Simulation summary

DFT-PBEsol predicts that Na2Nb2Se3S (space group P3m1) has a unit-cell volume of 154.4 Å³ and a number of formula units Z of 1.
DFT (r2SCAN) gives L21 Fe2MnGe (remark: doubtful) a unit-cell volume (Z = 4) of 190.8 Å³.
DFT (r2SCAN) predicts that BaSi6 (space group Cmcm) has a unit-cell volume of 561.4 Å³ and a number of formula units Z of 4.
r²SCAN+rVV10 gives C11H23Cl2NSi2Ti (space group P-1, #2) a unit-cell volume of 795.2 Å³ and a number of atoms in the cell of 80.
SevenNet-0 (machine-learned potential) gives La4SiSbTe2 (space group Imma, #74) a unit-cell volume of 1077 Å³ and a number of formula units Z of 4.
DFT (r2SCAN) predicts that Co5TiSc4 (space group P4/mmm, #123) has a unit-cell volume (10 atoms) of 149.9 Å³.
EAM (force field) predicts that CoPtCu10 (space group C2/m) has a unit-cell volume of 279.3 Å³, a number of formula units Z of 2 and a volume per atom of 11.64 Å³.
hybrid DFT (HSE06) predicts that Cu2ZnCdGa2S6 (space group P1) has a unit-cell volume of 241.7 Å³ and a number of formula units Z of 1.
rev-vdW-DF2 gives AuAgTe4 (space group P2/c, #13) a unit-cell volume of 336.5 Å³ and a number of formula units Z of 2.
DFT (r2SCAN) gives W2CSi (space group Pmc21, #26) a unit-cell volume (Z = 2) of 100.7 Å³.
PET-MAD-S 1.6 (machine-learned potential) predicts that Sn4Au3CuMg4 (space group P-43m, #215) has a unit-cell volume (12 atoms) of 259.6 Å³.
PET-MAD-S 1.6 (machine-learned potential) gives ordered Cd0.25Zn0.75S (space group P3m1, #156) a unit-cell volume (8 atoms) of 167.5 Å³ and a volume per atom of 20.94 Å³.
DFT (r2SCAN) predicts that TiMo3Ru4 (space group P-6m2) has a unit-cell volume of 117.0 Å³ and a number of atoms in the cell of 8.
r²SCAN+U predicts that VZnMg6O8 (space group P4/mmm, #123) has a unit-cell volume of 151.8 Å³ and a number of formula units Z of 1.
HSE06+D3 predicts that nitrogen (space group P21, #4) has a unit-cell volume (4 atoms) of 84.51 Å³.
DFT (r2SCAN) predicts that SnInMo (space group Fddd, #70) has a unit-cell volume (Z = 16) of 1020 Å³.
DFT (r2SCAN) predicts that AlCuSiSe4 (space group I-4, #82) has a unit-cell volume (Z = 2) of 325.5 Å³.
PET-OMat-S (machine-learned potential) gives InPdLi2 (space group F-43m, #216) a unit-cell volume of 263.2 Å³ and a number of atoms in the cell of 16.
HSE06+D3(BJ) gives ZrAuCl6 (space group P-1) a unit-cell volume of 196.7 Å³ and a number of formula units Z of 1.
DFT (r2SCAN) gives TlZnF3 (space group Pm-3m, #221) a unit-cell volume (5 atoms) of 69.98 Å³.
DFT-PBEsol gives CuLaO2 (space group P63/mmc, #194) a unit-cell volume of 141.7 Å³ and a number of formula units Z of 2.
DFT-PBEsol gives ZnPdRuCa2 (space group Imm2, #44) a unit-cell volume of 201.5 Å³ and a number of atoms in the cell of 10.
DFT (r2SCAN) predicts that PtMgSr (space group Pnma, #62) has a unit-cell volume of 288.4 Å³ and a number of formula units Z of 4.
DFT-PBE predicts that Os4PrSi2 (space group Cmmm, #65) has a unit-cell volume (Z = 2) of 230.3 Å³ and a volume per atom of 16.45 Å³.